Cs₃Mo₂Cl₉ (P6₃/mmc, no. 194) by hybrid DFT (HSE06) => calculated band-gap energy 3.6 eV